Computed values

Rh$_{16}$Pt$_{7}$Ge [Cm, No. 8], dilute Ge solute / r2SCAN meta-GGA / heat of solution of the dopant -0.84 eV / heat of solution of the dopant at saturation 0.63 eV / change of volume by one atom of the dopant -1.1 Å³ / binding energy of the dopant with a vacancy 0.15 eV